DFT results

We ran DFT-PBEsol on 2H-LiNbS₂ and found that its entropy S at T = 298.15 K is 83.92 J/(mol K).

When AlB2-type vanadium diboride (VB2) [No. 191] is calculated with DFT-PBEsol, the entropy S at T = 298.15 K is 30.72 J/(mol K). Experimentally, it has a standard entropy of 30.12 J/(mol K) (298.15 K).

When InAl2N3 [P3m1] is calculated with PET-OMAD-S (machine-learned potential), the entropy S at T = 298.15 K is 89.34 J/(mol K).

When BAlP2 [P3m1] is calculated with DFT-PBEsol, the entropy S at T = 298.15 K is 67.72 J/(mol K).

When D022 NbPd3 [I4/mmm] is calculated with DFT-PBEsol, the entropy S at T = 298.15 K is 135.52 J/(mol K).

When AlB2-type magnesium diboride (MgB2) [No. 191] is calculated with DFT-PBEsol, the entropy S at T = 298.15 K is 34.68 J/(mol K). In the lab, it shows a standard entropy of 8.6 cal/(mol K) (298 K).

When hexagonal SiC (carborundum) [No. 187] is calculated with PET-OMAD-S (machine-learned potential), the entropy S at T = 298.15 K is 19.972 J/(mol K). As measured, SiC (phase not stated) has a standard entropy of 16.6 J/(mol K) (298 K).

When YScGaN3 [P3m1] is calculated with PET-OMAD-S (machine-learned potential), the entropy S at T = 298.15 K is 119.10 J/(mol K).